Rb3Co(NO3)Cl4 in Pnma, orthorhombic by r2SCAN+U => minimum nitrogen–oxygen bond distance d_min 1.25 Å, minimum cobalt–chlorine bond distance d_min 2.27 Å, minimum rubidium–oxygen bond distance d_min 2.85 Å
SmB6O8[B(OH)3](OH)5 in P-1, triclinic by r2SCAN+rVV10 => minimum hydrogen–oxygen bond distance d_min 0.97 Å, minimum boron–oxygen bond distance d_min 1.35 Å, minimum samarium–oxygen bond distance d_min 2.39 Å
ScTiGe in P4/nmm, tetragonal by r2SCAN => minimum titanium–germanium bond distance d_min 2.74 Å, minimum scandium–germanium bond distance d_min 2.83 Å
BaCuAuGe2 in I-4m2, tetragonal by r2SCAN => minimum gold–germanium bond distance d_min 2.60 Å, minimum copper–germanium bond distance d_min 2.60 Å, minimum barium–germanium bond distance d_min 3.47 Å
As2TeSe6 in C2/m, monoclinic by r2SCAN+rVV10 => minimum arsenic–selenium bond distance d_min 2.56 Å, minimum tellurium–selenium bond distance d_min 2.76 Å
Li7O2Cl3 in I4/mmm, tetragonal by r2SCAN => minimum lithium–oxygen bond distance d_min 1.89 Å, minimum lithium–chlorine bond distance d_min 2.52 Å
Pd3Pt2Sn2 in C2/m, monoclinic by r2SCAN => minimum palladium–tin bond distance d_min 2.67 Å, minimum platinum–tin bond distance d_min 2.69 Å
AgVOF4 in P2_1/c, monoclinic by r2SCAN => minimum vanadium–oxygen bond distance d_min 1.59 Å, minimum vanadium–fluorine bond distance d_min 1.79 Å, minimum silver–fluorine bond distance d_min 2.34 Å
C12H24HgI2O6 in C2/m, monoclinic by r2SCAN+rVV10 => minimum hydrogen–carbon bond distance d_min 1.10 Å, minimum carbon–oxygen bond distance d_min 1.41 Å, minimum mercury–iodine bond distance d_min 2.65 Å
Sr2MgAu3Sb4 in P-4m2 by r2SCAN+rVV10 => minimum gold–antimony bond distance d_min 2.65 Å, minimum magnesium–antimony bond distance d_min 2.85 Å, minimum strontium–gold bond distance d_min 3.55 Å
Dy5Ni2In4 in Pbam, orthorhombic by r2SCAN => minimum dysprosium–nickel bond distance d_min 2.73 Å, minimum nickel–indium bond distance d_min 2.82 Å, minimum dysprosium–indium bond distance d_min 3.14 Å
LiTi3S6 in P-3m1, trigonal by r2SCAN+rVV10 => minimum titanium–sulfur bond distance d_min 2.40 Å, minimum lithium–sulfur bond distance d_min 2.55 Å
RbPuNbO6 in C2, monoclinic by r2SCAN => minimum plutonium–oxygen bond distance d_min 1.82 Å, minimum niobium–oxygen bond distance d_min 1.84 Å, minimum rubidium–oxygen bond distance d_min 2.89 Å
LaYBiAs in R3m, rhombohedral by r2SCAN+rVV10 => minimum yttrium–arsenic bond distance d_min 2.99 Å, minimum lanthanum–arsenic bond distance d_min 3.07 Å, minimum yttrium–bismuth bond distance d_min 3.13 Å
Rh5Zn2Al in I4/mmm, tetragonal by r2SCAN => minimum rhodium–zinc bond distance d_min 2.62 Å, minimum rhodium–aluminum bond distance d_min 2.64 Å, shortest Rh–Rh distance 2.64 Å
C7H9NO in Pc by r2SCAN+rVV10 => minimum hydrogen–oxygen bond distance d_min 1.00 Å, minimum hydrogen–nitrogen bond distance d_min 1.01 Å, minimum carbon–hydrogen bond distance d_min 1.08 Å, minimum carbon–oxygen bond distance d_min 1.35 Å, shortest C–C distance 1.39 Å
BaCaCuSi3 in Fmmm, orthorhombic by r2SCAN => minimum copper–silicon bond distance d_min 2.33 Å, shortest Si–Si distance 2.33 Å, minimum calcium–silicon bond distance d_min 3.25 Å, minimum barium–copper bond distance d_min 3.34 Å
Mg2SiO4 in Fd-3m, cubic by r2SCAN => minimum silicon–oxygen bond distance d_min 1.66 Å, minimum magnesium–oxygen bond distance d_min 2.06 Å
AuIrTe2 in R-3m by r2SCAN+rVV10 => minimum gold–tellurium bond distance d_min 2.58 Å, minimum iridium–tellurium bond distance d_min 2.65 Å
MgIr2Al in Fm-3m by r2SCAN => minimum iridium–aluminum bond distance d_min 2.62 Å, minimum magnesium–iridium bond distance d_min 2.62 Å
CsUO2(SeO3)Cl in P21/c by r2SCAN => minimum selenium–oxygen bond distance d_min 1.69 Å, minimum uranium–oxygen bond distance d_min 1.78 Å, minimum uranium–chlorine bond distance d_min 2.70 Å, minimum cesium–oxygen bond distance d_min 3.11 Å
Ag3PO4 in C2/c, monoclinic by r2SCAN => minimum phosphorus–oxygen bond distance d_min 1.55 Å, minimum silver–oxygen bond distance d_min 2.19 Å
Ba5SrS6 in C2/m, monoclinic by r2SCAN+rVV10 => minimum strontium–sulfur bond distance d_min 3.09 Å, minimum barium–sulfur bond distance d_min 3.16 Å
C15 HfZn2 in Fd-3m, cubic by r2SCAN => shortest Zn–Zn distance 2.58 Å, minimum hafnium–zinc bond distance d_min 3.02 Å